DFT results

tetragonal Y2AsSe [I4_1/amd, No. 141] / r²SCAN / unscreened Drude plasma frequency ħω_p 4.67 eV / minimum unscreened plasma energy over polarizations 4.11 eV / ħω of the lowest plasmon 1.70 eV / transparency window width above the plasmon energy 0.38 eV / total solar absorptance of an opaque surface 52 % / daylight transmission at 10 nm thickness 75 %